Task: estimate the r²SCAN+rVV10 result for C$_8$H$_6$BrN in P$\bar{1}$.
Answer: electron effective mass along an axis tilted 15 degrees from [11$\bar{1}$] 1.8 m_0, electron effective mass along an axis tilted 9 degrees from [011] 5.5 m_0 and electron effective mass along an axis tilted 16 degrees from [1$\bar{1}$0] 8.1 m_0

Task: estimate the r²SCAN+rVV10 result for Cs$_3$I$_2$Cl in P$\bar{3}$m1.
Answer: electron effective mass in the ab plane 0.39 m_0 and c-axis electron effective mass 0.36 m_0

Task: estimate the r2SCAN result for Gd$_3$Lu$_{13}$O$_{24}$ in C2.
Answer: electron effective mass at 3° from the a axis 0.50 m_0 and electron effective mass perpendicular to that direction 0.51 m_0

Q: What does r²SCAN+U give for CoPaO$_4$ in P4/nbm?
A: The electron effective mass in the ab plane is 28 m_0 and the c-axis electron effective mass is 3.2 m_0.

Q: What does r²SCAN+rVV10 give for Rb$_2$CaUS$_4$ in P2/m?
A: The electron effective mass at 2° from the a axis is 2.2 m_0 and the electron m* (∥ b) is 2.4 m_0.

Q: What does r²SCAN+rVV10 give for C15H23NO5 in P1?
A: The electron effective mass along [100] is 1.7 m_0 and the electron effective mass at 8° from the b axis is 27 m_0.

Q: What does r2SCAN give for GdBi2O4Br in P4/mmm?
A: The electron effective mass in the ab plane is 0.22 m_0 and the c-axis electron effective mass is 0.51 m_0.

Q: What does r²SCAN+U give for K$_3$Ca$_2$MoO$_6$ in C2/m?
A: The electron effective mass along [100] is 3.5 m_0, the electron m* (∥ b) is 25 m_0 and the effective electron mass along c* is 45 m_0.

Q: What does r²SCAN+U give for SrCeScO4 in Cmc21?
A: The c-axis electron effective mass is 7.2 m_0.

Task: estimate the r2SCAN result for arsenopyrite-type FeAsSe.
Answer: m$_n$* at 5° to the bc-plane normal 2.4 m_0, effective mass of electrons at an angle of 5° to the crystallographic c axis 2.9 m_0 and electron m* (∥ b) 3.6 m_0

Q: What does r2SCAN give for RaYbSi₄N₇ in No. 186?
A: The electron effective mass in the ab plane is 26 m_0.

Q: What does r2SCAN give for Sr$_2$ZnAsN in P2$_1$/m?
A: The electron effective mass along an axis tilted 20 degrees from [101] is 0.63 m_0, the electron m* (∥ b) is 0.66 m_0 and the electron effective mass along an axis tilted 7 degrees from [10$\bar{1}$] is 1.8 m_0.

Q: What does r²SCAN+rVV10 give for Cs$_2$TiTe$_2$Se in P$\bar{1}$?
A: The electron effective mass at 7° from the a axis is 24 m_0.

Task: estimate the r²SCAN+rVV10 result for FrBiO₂ in No. 15.
Answer: effective mass of electrons at an angle of 8° to the crystallographic c axis 0.68 m_0, m$_n$* at 8° to the bc-plane normal 0.90 m_0 and electron m* (∥ b) 1.2 m_0

Q: What does r²SCAN+rVV10 give for Pb2Te3 in C2/c?
A: The electron m* (∥ b) is 0.21 m_0, the electron effective mass along an axis tilted 9 degrees from [101] is 0.30 m_0 and the electron effective mass along an axis tilted 17 degrees from [10$\bar{1}$] is 1.1 m_0.

Q: What does r2SCAN give for Ga$_3$BN$_4$ in Cm?
A: The electron m* (∥ b) is 0.27 m_0, the effective electron mass at 15° to the ab-plane normal is 0.27 m_0 and the electron effective mass at 15° from the a axis is 0.31 m_0.

Q: What does r²SCAN+rVV10 give for ZrTiS4 in P-3m1?
A: The electron effective mass in the ab plane is 0.74 m_0 and the c-axis electron effective mass is 3.4 m_0.

Task: estimate the r2SCAN result for Tl$_3$Y(BO$_3$)$_2$ in P$\bar{3}$m1.
Answer: electron effective mass in the ab plane 1.1 m_0 and c-axis electron effective mass 0.56 m_0

Task: estimate the r²SCAN+rVV10 result for OsBr$_2$F$_2$ in Cmmm.
Answer: electron m* (∥ b) 2.4 m_0, electron effective mass along [100] 4.9 m_0 and c-axis electron effective mass 17 m_0

Q: What does r²SCAN+rVV10 give for Cs2NaGaP2 in Ibam?
A: The c-axis electron effective mass is 0.48 m_0, the electron effective mass along [100] is 0.48 m_0 and the electron m* (∥ b) is 1.8 m_0.

Q: What does r²SCAN+U give for Rb$_2$CrO$_3$ in C2/c?
A: The effective electron mass at 3° to the ab-plane normal is 3.8 m_0, the electron m* (∥ b) is 20 m_0 and the electron effective mass at 3° from the a axis is 34 m_0.

Q: What does r2SCAN give for Na$_2$SrMg(PO$_4$)$_2$ in P2$_1$/c?
A: The m$_n$* at 5° to the bc-plane normal is 0.46 m_0 and the electron effective mass perpendicular to that direction is 0.49 m_0.

Task: estimate the r2SCAN result for CsNa$_3$P$_4$O$_{12}$·4H$_2$O in Imm2.
Answer: electron effective mass along [100] 0.52 m_0, electron m* (∥ b) 0.55 m_0 and c-axis electron effective mass 0.57 m_0

Task: estimate the r2SCAN result for zinc hydrogen sulfate in P2$_1$/c.
Answer: electron m* (∥ b) 0.50 m_0, m$_n$* at 2° to the bc-plane normal 0.55 m_0 and effective mass of electrons at an angle of 2° to the crystallographic c axis 0.66 m_0